Compound  Symmetry  Method  Conduction-band effective mass [m_0]
CaZnAsF  P4/nmm  HLE17  0.27